Formula & Method & Stark shift of the gap [meV] \\
\hline
Br|Si3|H at −2.6% strain with 5×10¹² electrons per cm² & VASP (PBE, rigid bands) & 28 \\